DFT results

According to DFT (PBEsol), ordered CdSe$_{0.75}$Te$_{0.25}$ in P3m1 has a volume of the unit cell of 235.4 Å³ and a number of atoms in the cell of 8.

According to DFT (r2SCAN), CuBr in Fm-3m has a unit-cell volume of 153.3 Å³ and a number of atoms in the cell of 8.

According to DFT (r2SCAN), RbTeO$_{3}$ in Fm$\bar{3}$m has a unit cell volume of 562.0 Å³ and a number of atoms in the cell of 40.

According to DFT (r2SCAN), Fe$_{2}$OsB$_{3}$ in R32 has a unit cell volume (hexagonal axes) of 159.9 Å³ and a number of formula units Z of 3.

At the r2SCAN+rVV10 level, CuHgPo$_{2}$ in R$\bar{3}$m shows a cell volume V (hexagonal axes) of 311.3 Å³, a number of atoms in the cell of 12 and a volume per atom of 25.94 Å³.

According to HISS+SOC, NaAlPb2O6 in R3 has a cell volume V (hexagonal axes) of 354.0 Å³ and a number of formula units Z of 3.

According to DFT (r2SCAN), SrPd3Ge2 in Imma has a volume of the conventional unit cell (24 atoms) of 448.3 Å³.

According to PET-MAD-S 1.6 (machine-learned potential), TaMo$_{2}$B$_{2}$ in P4/mbm has a volume of the unit cell of 117.9 Å³ and a number of formula units Z of 2.